First-principles data

Task: estimate the DFT (r2SCAN) result for Ca2FePdO4 (I4/mmm).
Answer: density 5.15 g/cm^3 and cohesive energy (E_coh) 5.15 eV atom⁻¹

Task: estimate the DFT (PBEsol) result for InBNSb (R3m).
Answer: density 6.331 g/cm^3, nearest-neighbor distance averaged over all atoms 1.887 angstrom, a-axis length 3.622 angstrom, unit cell dimension c 18.11 angstrom and average Sb-site bond length (3 nearest neighbors) 2.291 angstrom